First-principles data

HSE06 hybrid DFT predicts that a V₃Mo(001) slab [Cmcm] (film 6.4 angstroms in thickness) has a D(E) averaged from about 0.2 eV below to about 0.2 eV above EF of 0.811 states/eV per atom. DFT-LDA gives Rh₂In₂Sn [P3̄m1] (-1.5% biaxial strain parallel to (0001)) a D(E) averaged from about 0.2 eV below to about 0.2 eV above EF of 0.434 states/eV per atom.